First-principles data

Cs2RaI4 (cesium radium iodide) in C2/m by r²SCAN+rVV10 => ΔHf -1.86 eV atom⁻¹